First-principles data

In3Ga3N5As (Cm) by PET-OMat-S (machine-learned potential) → conventional cell volume (Z = 2) 375.0 Å³, volume per atom 15.63 Å³
Y2Te3 (No. 12) by r2SCAN+rVV10 → conventional cell volume (20 atoms) 698.0 Å³
PbNbCSn (No. 156) by PET-OMat-S (machine-learned potential) → conventional cell volume 86.85 Å³, number of atoms in the cell 4, volume per atom 21.71 Å³
Zn3Au3Mg (No. 148) by DFT (r2SCAN) → conventional cell volume (hexagonal axes, 42 atoms) 723.2 Å³, volume per atom 17.22 Å³
Ir5RuMoTa (No. 25) by DFT (r2SCAN) → conventional cell volume 117.0 Å³, number of atoms in the cell 8
GaB4As2P2Sb (No. 1) by DFT (r2SCAN) → conventional cell volume 151.6 Å³, number of formula units Z 1
Ga2Al4NP5 (P3m1) by DFT-PBEsol → conventional cell volume (Z = 1) 225.6 Å³
beta-Li3N by MACE-MPA-0 (machine-learned potential) → conventional cell volume 68.49 Å³, number of formula units Z 2
Gd2Mg2Sr3Sb6 (No. 55) by PBE+U → conventional cell volume 840.6 Å³, number of atoms in the cell 26
Ga2CuAgSe4 (No. 82) by DFT (r2SCAN) → conventional cell volume (16 atoms) 373.0 Å³, volume per atom 23.31 Å³
Sc3SeS2 (No. 63) by DFT-PBEsol → conventional cell volume (24 atoms) 436.4 Å³
Y3S2 (No. 166) by hybrid DFT (HSE06) → conventional cell volume (hexagonal axes) 361.2 Å³, number of formula units Z 3
RbBaHgBi (F-43m) by WC → conventional cell volume (Z = 4) 591.6 Å³, volume per atom 36.98 Å³
Dy2SeS (No. 160) by r2SCAN+rVV10 → conventional cell volume (hexagonal axes) 265.7 Å³, number of formula units Z 3
InAlSnO5 (P21/c) by r2SCAN+rVV10 → conventional cell volume (32 atoms) 383.7 Å³
PdZn2K2O4 (No. 84) by DFT (r2SCAN) → conventional cell volume 277.0 Å³, number of atoms in the cell 18